DFT results

Within r2SCAN, Y₂Sc₃N₅ (Immm, orthorhombic) is found to have a unit-cell volume (20 atoms) of 256.0 Å³. Within r2SCAN, Cs₄La₇Th₅Ge₁₀Se₁₄ (P3m1, trigonal) is found to have a unit-cell volume (Z = 1) of 1233 Å³.